First-principles data

AgCd2GaSe4 [I-42m] was studied in r2SCAN and r2SCAN+rVV10 (remark: signs depend on the cell's orientation), where its ionic Pockels tensor component r41^ion equals 1.12 pm/V and its ionic Pockels tensor component r63^ion equals 0.71 pm/V. Within r²SCAN, triclinic GaPS3Se [P1] (remark: signs depend on the cell's orientation) is found to have an ionic Pockels tensor component r52^ion of 1.11 pm/V, an ionic Pockels tensor component r41^ion of 0.95 pm/V, an ionic Pockels tensor component r63^ion of 0.54 pm/V, an ionic Pockels tensor component r23^ion of -0.13 pm/V, an ionic Pockels tensor component r51^ion of 0.15 pm/V and an ionic Pockels tensor component r13^ion of 0.07 pm/V. triclinic ordered Hf0.875Zr0.125O2 [P1] was studied in r²SCAN (remark: signs depend on the cell's orientation), where its ionic Pockels tensor component r31^ion equals -4.28 pm/V, its ionic Pockels tensor component r32^ion equals 4.19 pm/V, its ionic Pockels tensor component r61^ion equals -2.53 pm/V, its ionic Pockels tensor component r62^ion equals 2.48 pm/V, its ionic Pockels tensor component r12^ion equals -1.80 pm/V and its ionic Pockels tensor component r21^ion equals 1.57 pm/V. Within r²SCAN, zinc-blende ZnS [F-43m] (remark: signs depend on the cell's orientation) is found to have an ionic Pockels tensor component r41^ion of -0.46 pm/V. AgIn4AlSe8 [P-42m] was studied in r2SCAN and r2SCAN+rVV10 (remark: signs depend on the cell's orientation), where its ionic Pockels tensor component r41^ion equals 1.85 pm/V and its ionic Pockels tensor component r63^ion equals 0.78 pm/V. Within r2SCAN and r2SCAN+rVV10, tetragonal Al2SrTe4 [I422] (remark: signs depend on the cell's orientation) is found to have an ionic Pockels tensor component r41^ion of -0.11 pm/V. Within r²SCAN, orthorhombic MgO3Zn2 [Imm2] (remark: signs depend on the cell's orientation) is found to have an ionic Pockels tensor component r42^ion of -0.61 pm/V, an ionic Pockels tensor component r51^ion of 0.50 pm/V, an ionic Pockels tensor component r23^ion of -0.61 pm/V, an ionic Pockels tensor component r13^ion of 0.26 pm/V and an ionic Pockels tensor component r33^ion of -0.01 pm/V. Within r²SCAN, tetragonal Li8N2Se [I41md] (remark: signs depend on the cell's orientation) is found to have an ionic Pockels tensor component r13^ion of 0.65 pm/V, an ionic Pockels tensor component r33^ion of 0.13 pm/V and an ionic Pockels tensor component r51^ion of 0.23 pm/V. Within r2SCAN and r2SCAN+rVV10, cubic ordered In0.75Al0.25As [P-43m] (remark: signs depend on the cell's orientation) is found to have an ionic Pockels tensor component r41^ion of 0.95 pm/V. Zn3BeSe4 [I-42m] was studied in r²SCAN (remark: signs depend on the cell's orientation), where its ionic Pockels tensor component r63^ion equals 0.10 pm/V and its ionic Pockels tensor component r41^ion equals 0.07 pm/V.